Calculated properties

With r2SCAN+rVV10, we obtain for TiHf$_8$Si$_7$O$_{32}$ [I$\bar{4}$2m] a total magnetic moment of 0.00 μB per formula unit.
With HSE06, we obtain for RhPt2Zn [I4/mmm] (remark: another spin order may be lower) a total magnetic moment of 1.49 μB per formula unit.
With HSEsol, we obtain for CsLaCdTe3 [Cmcm] a total magnetic moment of 0.00 μB per formula unit.
Calculations on Ni$_3$Pt$_2$Fe$_2$ [C2/m] with PBEsol yield a total magnetic moment of 8.00 μB per formula unit.